K2CdSnI6 (R3), +2% biaxial strain in the (0001) plane, other dimensions held by r2SCANh → calculated min. direct gap 2.488 eV
W4S5Se3 (P3m1), at 1.5 GPa by HISS+SOC → calculated min. direct gap 0.765 eV
Sc3InN4 (Pm-3m), at 3 GPa by HSE06 hybrid DFT → calculated min. direct gap 1.782 eV
Al2PAs (P-4m2), at 8 GPa by GLLB-SC → calculated min. direct gap 2.216 eV